First-principles data

NaNCO (R3m) by SevenNet-0 (machine-learned potential) → unit cell volume (hexagonal axes, Z = 3) 176.8 Å³
LaBe (P6<sub>3</sub>/mmc) by DFT (r2SCAN) → unit cell volume 90.48 Å³, number of atoms in the cell 4, volume per atom 22.62 Å³
tetragonal erbium phosphate by BLYP → unit cell volume 294.7 Å³, number of atoms in the cell 24
Y<sub>2</sub>S<sub>2</sub>Se (Immm) by SOGGA11 → unit cell volume (Z = 2) 281.8 Å³
AgScS<sub>2</sub> (P3m1) by DFT (PBEsol) → volume of the unit cell (Z = 1) 80.21 Å³, volume per atom 20.05 Å³
Na2CaO2 (P-3m1) by DFT (r2SCAN) → unit cell volume 67.90 Å³, number of atoms in the cell 5
potassium hexaiodorhenate (P2<sub>1</sub>/c) by DFT (PBE) → cell volume V 765.2 Å³, number of formula units Z 2
Li<sub>2</sub>AuP (Cmcm) by DFT (r2SCAN) → cell volume V (16 atoms) 267.4 Å³
Hf5Mn4Fe (P4/mmm) by HISS (remark: doubtful: it relaxed to a cell whose proportions differ from the given one's by over 8%) → unit cell volume (Z = 1) 180.6 Å³, volume per atom 18.06 Å³
NaYTc2O6 (R3) by DFT (r2SCAN) → cell volume (hexagonal axes, Z = 3) 375.0 Å³
PdSi<sub>2</sub> (C2/m) by PET-OMat-S (machine-learned potential) → cell volume 190.8 Å³, number of formula units Z 4
K<sub>2</sub>NaUBr<sub>6</sub> (Fm-3m) by DFT (PBEsol) → unit cell volume 1452 Å³, number of atoms in the cell 40
CsAgZnF<sub>5</sub> (C2/c) by DFT (r2SCAN) → unit cell volume (Z = 4) 531.2 Å³, volume per atom 16.60 Å³
LiLuS2 (I41/amd) by DFT-LDA → volume of the unit cell (Z = 4) 290.9 Å³
Ba<sub>2</sub>H<sub>3</sub>I (P-3m1) by DFT (r2SCAN) → cell volume V 142.7 Å³, number of atoms in the cell 6, volume per atom 23.78 Å³
Ba<sub>2</sub>S<sub>3</sub> (Cmc2<sub>1</sub>) by WC → unit cell volume 570.5 Å³, number of formula units Z 4, volume per atom 28.52 Å³